Simulation summary

Crystal & Symmetry & System & Theory & Remark & Result & measured \\
\hline
Ca$_{4}$Ta$_{2}$O$_{9}$ (calcium tantalum oxide) & P$\bar{3}$c1 & - & r²SCAN & - & energy of the self-trapped electron level below the conduction band edge 1.89 eV; electron self-trapping energy 0.71 eV; depth of the small electron polaron state localised on tantalum 1.89 eV & - \\
YIn$_{2}$Al intermetallic & P4/mmm & - & r²SCAN & - & unscreened Drude plasma energy 6.29 eV; minimum unscreened plasma energy over polarizations 6.02 eV; lowest plasmon energy 12.77 eV; −Re(ε)/Im(ε) at a wavelength of 633 nm 0.28; fraction of incident sunlight absorbed by an opaque specimen 32 %; visible light transmission (VLT) through a 10 nm film 13 % & - \\
Ba3Ag2In & P4/mmm & - & r²SCAN & - & stiffness matrix element C$_{11}$ 37.4 GPa; stiffness matrix element C$_{12}$ 19.6 GPa; stiffness matrix element C$_{13}$ 17.7 GPa; stiffness matrix element C$_{33}$ 40.9 GPa; stiffness matrix element C$_{44}$ 14.6 GPa; stiffness matrix element C$_{66}$ 17.5 GPa & - \\
Th4FeCoC4H2 & Pmmm & double counting: fixed, bands: r2scan, kelvin: 600 & r2SCAN+DMFT at 600 K with a fixed double counting, paramagnetic & - & PM-state E$_{gap}$ (DMFT) 0.0 eV; largest long-lived local moment along one axis in paramagnetic DMFT 1.81 Bohr magnetons; largest instantaneous local magnetic moment along one axis from DMFT 2.30 Bohr magnetons & - \\
Se$_{2}$O$_{5}$ & P2$_{1}$/c & - & r2SCAN+rVV10 & - & lattice vibrational free energy at 50 K 70 meV per atom; lattice vibrational free energy at 100 K 67 meV per atom; lattice vibrational free energy at 200 K 54 meV per atom; lattice vibrational free energy at 298 K 34 meV per atom; lattice vibrational free energy at 600 K -64 meV per atom; lattice vibrational free energy at 1000 K -247 meV per atom & - \\
BaSr$_{2}$I$_{6}$ (barium strontium iodide) & C2/m & - & r2SCAN+rVV10 & - & hull distance 47 meV per atom; cohesive energy (E$_{coh}$) 3.60 eV atom⁻¹; crystal density 4.19 g/cc; formation energy with SOC -1.930 eV atom⁻¹ & - \\
CuPtTe$_{4}$ (copper platinum telluride) & P2/m & - & r2SCAN+rVV10 & - & occupation n_3d per Cu atom 9.6; occupied Cu 3d band center relative to the Fermi level -3.37 eV; occupation n_5d per Pt atom 8.8; occupied Pt 5d band center relative to the Fermi level -4.30 eV; occupation n_5s per Te atom 1.9; occupied Te 5s band center relative to the Fermi level -11.62 eV & - \\
CuAgGeSe$_{3}$ & Cc & nickel substitutional on copper (NiCu), in the growth that favours it most & r2SCAN with HSE06 band edges & - & formation energy E$_{f}$ of the defect with charge 0 for a Fermi level at the top of the valence band 0.62 eV; formation energy E$_{f}$ of the defect with charge -1 for a Fermi level at the top of the valence band 1.55 eV & - \\
EuIr$_{2}$P$_{2}$ (europium iridium phosphide) & P3$_{2}$21 & - & r²SCAN & - & hull distance 0.0 meV per atom; cohesive energy (E$_{coh}$) 5.73 eV atom⁻¹; crystal density 10.9 g/cc; formation energy with SOC -1.071 eV atom⁻¹ & - \\
RhPd$_{5}$ intermetallic & P4/mmm & -2% biaxial strain in the (100) plane & PET-OMat-S (machine-learned potential) & - & E$_{strain}$ 9.142 meV per atom; average in-plane stress (tensile positive) -4.875 GPa & - \\
Magnéli phase Ti6O11 & P-1 & - & r2SCAN+U & - & rigidity modulus 93.8 GPa; Young's modulus 243 GPa; Poisson ratio (ν) 0.30; crystal density 4.25 g/cc; bulk modulus B 197 GPa; Ranganathan–Ostoja-Starzewski anisotropy index 0.32 & - \\
Ta$_{2}$Nb$_{10}$RhAu$_{3}$ intermetallic & Pmmm & - & r²SCAN & - & occupation n_5d per Ta atom 4.0; occupied Ta 5d band center relative to the Fermi level -2.24 eV; occupation n_4d per Nb atom 4.3; occupied Nb 4d band center relative to the Fermi level -2.13 eV; occupation n_4d per Rh atom 8.1; occupied Rh 4d band center relative to the Fermi level -3.31 eV & - \\
InK$_{2}$P$_{2}$S$_{7}$ & C2/m & - & r2SCAN+rVV10 and r2SCAN & - & Frohlich coupling strength for holes 4.89; hole polaron stabilization energy 134 meV; average LO phonon energy 26 meV & - \\
Sr6BiSb2P & P21/c & - & r2SCAN+rVV10 & - & density-of-states mass of conduction electrons 0.20 m_0; effective conduction band density of states (300 K) 2.2e+18 cm^-3; CB1–CB2 separation 0.24 eV; hole mass 2.1 m_0; effective hole mass for density of states calculations 2.6 m_0; effective valence band density of states (300 K) 1e+20 cm^-3 & - \\
ScCoB4 & Pbam & - & r²SCAN & - & B$_{0}$ 235 GPa & - \\
SrCa$_{2}$PbBr$_{8}$ (strontium calcium lead bromide) & P2/m & - & r2SCAN+rVV10 & - & zz component of the Sr electric-field-gradient tensor in its principal axis system 0.90 ×10²¹ V/m²; η$_{Q}$(Sr) 0.86; Sr quadrupolar coupling constant C$_{Q}$ (absolute value) 6.61 MHz; position of the highest-frequency peak in the strontium NQR spectrum 1.03 MHz; zz component of the Ca electric-field-gradient tensor in its principal axis system 0.73 ×10²¹ V/m²; η$_{Q}$(Ca) 0.82 & - \\
SrIrGe (strontium iridium germanide) & P4/nmm & - & r2SCAN+rVV10 & - & L* value 71; a* (CIELAB colour) -1; yellowness (b*) 13; CIE 1976 a,b chroma 13 & - \\
WCo intermetallic & Pmma & - & r²SCAN & - & atomic volume 12.8 Å³/atom & - \\
NiCu2Al & Cm & neutral Cu-on-Ni antisite, 36-atom cell, from the pure elements & HSE & doubtful: it includes the strain energy of another functional's geometry & ΔE$_{f}$ 0.24 eV & - \\
ZrO$_{2}$ (zirconium oxide) & P4$_{2}$/nmc & - & r²SCAN & - & lowest Γ-point phonon frequency excluding acoustic modes (imaginary reported as negative) 103.4 1/cm; κ$_{l}$,avg (300 K) 5.395 W/(m K); κ$_{L}$ perpendicular to c at 300 K 6.007 W/(m K); lattice thermal conductivity parallel to c (300 K) 4.170 W/(m K); average κ$_{L}$ at 300 K (isotopically pure) 5.413 W/(m K) & thermal conductivity 2.5 W/(m K) (tetragonal, ceramic, 293 K, Y2O3-stabilised (Y-TZP)), thermal conductivity 3 W/(m K) (tetragonal (Y-TZP), ceramic, yttria-stabilised) \\
Ba$_{2}$CdTe$_{3}$ (barium cadmium telluride) & Pnma & - & r2SCAN+rVV10 & - & calculated min. direct gap (incl. SOC) 1.56 eV & - \\
La$_{2}$Cu$_{2}$Sn intermetallic & Cmmm & - & r²SCAN & - & interband imaginary permittivity ε″ at 3 eV 11; interband imaginary permittivity ε″ at 5 eV 6.9 & - \\
Cu2MgS2 & P-3m1 & electrons & HSE06 + SOC & - & Seebeck coefficient at 900 K and a carrier concentration of 1e+18 cm⁻³ -434 uV/K; Seebeck coefficient at 900 K and a carrier concentration of 1e+19 cm⁻³ -243 uV/K; Seebeck coefficient at 900 K and a carrier concentration of 1e+20 cm⁻³ -102 uV/K & - \\
BaWO$_{4}$(001) on ZnSb(100) & - & - & r2SCAN+rVV10 & - & work of interfacial separation 0.25 J/m2; d$_{min}$ (film–substrate) 2.12 Å; interface dipole potential -0.86 eV & - \\